Fe2RhPd [P4/mmm] was studied in r2SCAN, where its μ_0M_s equals 1.68 T and its spin polarization ratio at the Fermi level equals -59 %.